First-principles data

According to r2SCANh, AgBS₂ [I4̄2d] has a net moment of 0.00 μB/atom.